r²SCAN+U predicts that NiNb$_2$Te$_2$O$_{10}$ (P$\bar{1}$, #2) has a shear modulus of 55.3 GPa, a Young's modulus of 131 GPa, a Poisson ratio of 0.18, a density of 5.73 g/cm³, a hydrostatic bulk modulus of 67.4 GPa and a universal anisotropy index of 0.79.

DFT-r2SCAN gives Sc$_6$Si$_2$SeS$_3$ (C2/m, #12) an electrons per atom (filled shells, S 3p) of 4.8 and a band centre from the Fermi level (filled shells, S 3p) of -5.10 eV.

r²SCAN+rVV10 predicts that a Fm$\bar{3}$m Al(111)/P3$_1$21 GeO$_2$(10$\bar{1}$1) junction has a shortest distance across of 1.85 Å and an interface dipole of -0.297 eV.

DFT-r2SCAN predicts that LiScS$_2$ (P$\bar{3}$m1, #164) has a mean lattice thermal conductivity at 300 K of 4.609 W/(m K), a lattice thermal conductivity across the c axis at 300 K of 5.842 W/(m K), a lattice thermal conductivity along the c axis at 300 K of 2.142 W/(m K) and a mean lattice thermal conductivity at 300 K with a single isotope of each element of 4.654 W/(m K).

PBEsol+SOC gives L12 Mn$_3$Ge (+2% biaxial strain parallel to (001)) a calculated band gap of 0.00 eV. In the lab, unstrained Mn3Ge (phase not stated) shows a band gap of 0 eV (a metal, no gap).

SevenNet-0 (machine-learned potential) gives Pb$_5$Te$_3$SSe (Cm, #8) a shear modulus (Hill average) of 19.78 GPa, a Young's modulus (Hill average) of 51.03 GPa, a Poisson's ratio (Hill average) of 0.290, a longitudinal speed of sound in a polycrystal of 2.930 km/s, a transverse speed of sound in a polycrystal of 1.593 km/s and an elastic Debye temperature of 165.6 K.

M05-2X gives wurtzite ZnS (P63mc) (-4.5% uniaxial strain along [1-100], other dimensions held) a calculated smallest direct gap of 5.885 eV. Measurements on unstrained ZnS (2H, P63mc) find a band gap of 3.91 eV (2 K, gap at Gamma).

DFT-PBEsol gives TiNb$_2$C$_2$ (R$\bar{3}$m, #166) a magnetic moment of 0.00 μB/atom.